Compound; Symmetry; Method; Volume [Å³/atom]
Li5Zr2N4; P-3m1; r²SCAN; 9.4